First-principles data

According to r²SCAN, Sr2As (I4/mmm) has a total magnetic moment of 0.00 μB/formula unit.